DFT results

ZnCdS<sub>2</sub> (P-4m2) by DFT (PBEsol) → energy relative to the P63mc structure -15.06 meV/atom